First-principles data

Task: estimate the r²SCAN result for Li2MnO6H6 in P31c.
Answer: unit cell volume (Z = 2) 213.3 Å³ and volume per atom 7.110 Å³

Q: What does PBEsol give for wurtzite AlSb in P63mc?
A: The unit cell volume (Z = 2) is 117.3 Å³ and the volume per atom is 29.32 Å³.

Q: What does PET-OMat-S (machine-learned potential) give for Mo2Hf2CN in Cmmm?
A: The unit cell volume (12 atoms) is 169.4 Å³ and the volume per atom is 14.11 Å³.

Task: estimate the HISS+SOC result for IrPtGeSi in Pmn21.
Answer: unit cell volume 118.8 Å³, number of formula units Z 2 and volume per atom 14.85 Å³